DFT results

With r2SCAN, we obtain for YbHF10B2 (P2_1/m, no. 11) a saturation magnetic polarisation J_s of 0.077 T.
Calculations on FeMnLa2Si4 (Amm2, no. 38) with r2SCAN yield an elastic modulus c44 of 78.7 GPa, an elastic modulus c55 of 75.1 GPa and an elastic modulus c66 of 68.1 GPa.
Calculations on Ru4YSi2 (P4_2/mnm, no. 136) with r2SCAN yield a worst-axis resistivity scaling figure of merit ρ_0 × λ of 18.1 ×10⁻¹⁶ Ω m².
With r2SCAN, we obtain for Rh7Sb (Fm-3m, no. 225) (remark: metallic, and in good metals electrons carry most of the heat) a bulk-to-shear modulus ratio of 2.02, a compressional wave velocity of 5.88 km/s, a v_t of 3.21 km/s, a mean acoustic wave velocity of 3.58 km/s, a Debye temperature T_D of 438 K and a minimum lattice thermal conductivity κ_min of 1.2 W/m·K.
With r2SCAN, we obtain for Ir2NbHfLa (I-4m2, no. 119) a DOS(E_F) of 0.53 per eV per atom.
Calculations on Mo4BiAgO14 (I4, no. 79) with r2SCAN yield a NN Mo–O separation of 1.72 Å, a NN Bi–O separation of 2.42 Å and a NN Ag–O separation of 2.44 Å.
Calculations on Sr vacancy in Sr2TiO3F2 (P4/nmm) (site 2c at 0.25 0.25 0.4, in the growth that favours it most) with r²SCAN with HSE06 band edges (remark: further charges may be stable) yield a defect formation energy E^f for a mid-gap Fermi level of -0.21 eV.
Calculations on interstitial N (N(i)) in Al3GaN4 (Pmn2_1, no. 31) with HSE06 yield a trap level E_t − E_v (2+/+) of 0.34 eV, a trap depth E_c − E_t (2+/+) of 4.62 eV, a trap level E_t − E_v (+/0) of 2.12 eV, a trap depth E_c − E_t (+/0) of 2.84 eV, a trap level E_t − E_v (0/-) of 2.54 eV and a trap depth E_c − E_t (0/-) of 2.43 eV.
Calculations on Sn3Rh2MgCa2 (Cm, no. 8) with r2SCAN yield a real relative permittivity (n² − k²) at 633 nm of 0.96 and a dielectric loss factor ε″ at 633 nm wavelength of 13.
Calculations on a two-dimensional crystal of Sn2SeTe (under an in-plane biaxial strain of +2.4%) with HSE12 yield a VBM depth below vacuum of 4.66 eV.
Calculations on Sc2Ba3S6 (I4/mmm, no. 139) with r²SCAN+rVV10 yield a vibrational free energy at 50 K of 32 meV per atom, a vibrational free energy at 100 K of 28 meV per atom, a vibrational free energy at 200 K of 7 meV per atom, a vibrational free energy at 298 K of -24 meV per atom, a vibrational free energy at 600 K of -161 meV per atom and a vibrational free energy at 1000 K of -401 meV per atom.
Calculations on SnCd3S3Se (P4/mmm, no. 123) with PET-MAD-S 1.6 (machine-learned potential) yield a C44 of 25.87 GPa, an isotropic Poisson ratio (VRH) of 0.299, an isotropic aggregate V_P of 4.219 km/s, a polycrystalline shear wave velocity of 2.259 km/s and a θ_D from the mean sound velocity of 269.0 K.
Calculations on Os4LaSb12 (Im-3, no. 204) with vdW-DF-cx yield a magnetic moment of 0.00 μ_B/atom.
Calculations on Ni2As2O7 (P1, no. 1) with r²SCAN+U yield an electron effective mass m_e* at 17° to [1−10] of 0.37 m_0, an electron effective mass at 18° from the normal to the ab plane of 0.40 m_0 and an electron effective mass m_e* at 18° to [110] of 0.42 m_0.
With r²SCAN+rVV10, we obtain for Re5WNb2 (Imm2, no. 44) a mean density of states in a window of roughly ±0.2 eV centred on E_F of 0.788 states/eV per atom.
Calculations on Co3Tb2Ge5 (Ibam, no. 72) with r2SCAN yield an occupation n_4p per Ge atom of 2.8 and a band center ε_4p − E_F of occupied Ge states of -3.62 eV.
With r²SCAN+rVV10, we obtain for a lithium(100) [Im-3m]/bismuth iridate (100) [Fd-3m] stack, coincidence cell 4 an interfacial work of separation of 3.45 J/m^2, a minimum atom–atom distance between film and substrate of 1.76 Å and a work function of Li minus that of Bi2Ir2O7 of -1.93 eV.
With r²SCAN+SOC, we obtain for a neutral Ag-on-Au antisite (next to 6 Ag, 4 Au and 2 Ge) in Au6Ag5Ge (Immm) (36-atom cell, from the pure elements) (remark: doubtful: it includes the strain energy of another functional's geometry) an E_f of 0.02 eV.
With HSE06+SOC, we obtain for In0.1875Al0.8125As0.375P0.625/In0.125Ga0.875As on In0.125Ga0.875As(001) a band offset CBM(In0.125Ga0.875As) − CBM(In0.1875Al0.8125As0.375P0.625) of -0.184 eV, a band offset VBM(In0.1875Al0.8125As0.375P0.625) − VBM(In0.125Ga0.875As) of -0.660 eV, a calculated energy gap of In0.1875Al0.8125As0.375P0.625 of 1.896 eV and a calculated energy gap of In0.125Ga0.875As of 1.051 eV.
With r2SCAN, we obtain for Ga4ZnPd3Ba2 (P-4m2, no. 115) an elastic modulus c11 of 103 GPa, an elastic modulus c12 of 46.1 GPa, an elastic modulus c13 of 60.4 GPa, an elastic modulus c33 of 82.5 GPa, an elastic modulus c44 of 24.6 GPa and an elastic modulus c66 of 1.9 GPa.
Calculations on Ru4ThCs3Si2P2 (P4/nmm, no. 129) with r²SCAN+rVV10 yield a formation enthalpy of -0.73 eV per atom.
With r²SCAN shifted to the HSE06 gap, we obtain for AcHfIrO6 (P312) a refractive index n (λ → ∞) of 2.30, a high-frequency dielectric constant of 5.30, an optical constant n at 589 nm of 2.21, a birefringence in the long-wavelength limit of 0.228, an optical anisotropy Δn (589 nm) of 0.938 and a direct absorption onset at α = 1 μm⁻¹ of 1.68 eV.
With PBEsol, we obtain for Al2InP2N (I-4m2, no. 119) a conduction-band effective mass of 0.08 m_0.
Calculations on conduction-band electrons in AlAsO4 (I-4, no. 82) with r²SCAN+SOC yield a Seebeck coefficient at 600 K and a carrier concentration of 1e+18 cm⁻³ of -509 uV/K, a Seebeck coefficient at 600 K and a carrier concentration of 1e+19 cm⁻³ of -313 uV/K and a Seebeck coefficient at 600 K and a carrier concentration of 1e+20 cm⁻³ of -135 uV/K.
With r2SCAN, we obtain for In2Sr4N (I4_1/amd, no. 141) a reflectance at a wavelength of 450 nm of 50 %, a reflectance at a wavelength of 550 nm of 47 %, a reflectance at a wavelength of 633 nm of 49 % and a reflectance at a wavelength of 650 nm of 49 %.
Calculations on Fe2Y2C3 (C2/m, no. 12) with r2SCAN yield a logarithmic derivative of the magnetic moment with respect to volume of 2.93 and a bulk modulus under hydrostatic loading of 129 GPa.
With r²SCAN+U, we obtain for SnMnZnF6 (P-31c, no. 163) an EFG V_zz (Zn) of 0.91 ×10²¹ V/m², an asymmetry parameter η of the Zn EFG tensor of 0.00, a Zn quadrupolar coupling constant C_Q (absolute value) of 2.68 MHz, a highest zero-field quadrupole resonance frequency of the Zn nuclei of 0.804 MHz, an EFG V_zz (Mn) of 1.89 ×10²¹ V/m² and an asymmetry parameter η of the Mn EFG tensor of 0.00.
With r2SCAN, we obtain for ZrHf2GeO8 (Pm, no. 6) a V/N of 19.2 Å³/atom.
Calculations on Rb2TaSI5 (I4mm) with WC (remark: doubtful) yield a conduction-band effective mass of 0.86 m_0.
With r²SCAN+SOC, we obtain for full-Heusler InFeCo2 a mean density of states in a window of roughly ±0.2 eV centred on E_F of 0.633 states/eV per atom, a highest spin moment of any atom of 3.027 μ_B and a max. abs. orbital moment on a single atom of 0.051 μ_B.
Calculations on Fe2Cs2I5Br (Cm, no. 8) with PBEsol yield an average distance between each Br atom and its closest neighbour of 2.430 Å and an average distance between each I atom and its closest neighbour of 2.589 Å.
With r²SCAN+rVV10, we obtain for a Zn3Mo2O9(10-2) [P2_1/m]/barium hexafluorogermanate (10-10) [R-3m] stack an interfacial work of separation of 0.321 J/m^2, a minimum atom–atom distance between film and substrate of 2.05 Å and an interface dipole of 0.400 eV.